Calculated properties

crystal, symmetry, theory, result
Ga3Au4PdLa2, P-4m2, r2SCAN meta-GGA, resistivity times mean free path along worst axis 26.8 ×10⁻¹⁶ Ω m²
Ir3ThB2, P6/mmm, r2SCAN meta-GGA, resistivity times mean free path along worst axis 38.4 ×10⁻¹⁶ Ω m²
Pt6Bi2P, C2/m, r2SCAN meta-GGA, resistivity times mean free path along worst axis 22.1 ×10⁻¹⁶ Ω m²
RhSc2Si2, C2/m, r2SCAN meta-GGA, resistivity times mean free path along worst axis 30.9 ×10⁻¹⁶ Ω m²
InPt2Si2, C2/m, r2SCAN meta-GGA, resistivity times mean free path along worst axis 22.3 ×10⁻¹⁶ Ω m²
LaPtAlN, P4/nmm, r2SCAN meta-GGA, resistivity times mean free path along worst axis 17.5 ×10⁻¹⁶ Ω m²
Sc2RhGa8, P4/mmm, r2SCAN meta-GGA, resistivity times mean free path along worst axis 20.8 ×10⁻¹⁶ Ω m²
SrZnAl3, Cmcm, r2SCAN meta-GGA, resistivity times mean free path along worst axis 48.8 ×10⁻¹⁶ Ω m²
NiTi, P31m, r2SCAN meta-GGA, resistivity times mean free path along worst axis 27.2 ×10⁻¹⁶ Ω m²; spin polarisation of current -11 %
CuCo6P4, P-6m2, r2SCAN meta-GGA, resistivity times mean free path along worst axis 44.7 ×10⁻¹⁶ Ω m²
Pd3NbZr4, P4/mmm, r2SCAN meta-GGA, resistivity times mean free path along worst axis 18.4 ×10⁻¹⁶ Ω m²
AgNdAs2, P4/nmm, r2SCAN meta-GGA, resistivity times mean free path along worst axis 473 ×10⁻¹⁶ Ω m²